First-principles data

When Sn5Se6 (C2/m, no. 12) is calculated with r2SCAN+rVV10 (remark: without LO-TO splitting), the highest Γ-point phonon frequency is 162 cm⁻¹.

We ran r²SCAN on Ba2ZnN2 (I4/mmm, no. 139) (remark: without LO-TO splitting) and found that its highest Γ-point phonon frequency is 651 cm⁻¹.

When Hf2PtSSe5 (P3m1, no. 156) (external pressure of 4 GPa) is calculated with rev-vdW-DF2 (remark: without LO-TO splitting), the highest Γ-point phonon frequency is 328 cm⁻¹.

When Ca2Fe2Ge2C (C2/m, no. 12) is calculated with PET-OMat-S (machine-learned potential) (remark: without LO-TO splitting), the highest Γ-point phonon frequency is 838 cm⁻¹.

We ran PET-OMAD-S (machine-learned potential) on CaZn2Al (R-3m) (remark: without LO-TO splitting) and found that its highest Γ-point phonon frequency is 306 cm⁻¹.

When CuPt-ordered GaP0.5As0.5 (R3m, no. 160) (external pressure of 2 GPa) is calculated with r²SCAN (remark: without LO-TO splitting), the highest Γ-point phonon frequency is 368 cm⁻¹.

When β-lithium beryllium silicate is calculated with r²SCAN (remark: without LO-TO splitting), the highest Γ-point phonon frequency is 983 cm⁻¹.

When InGa4PAs4 (R3m) is calculated with PET-OMAD-S (machine-learned potential) (remark: without LO-TO splitting), the highest Γ-point phonon frequency is 348 cm⁻¹.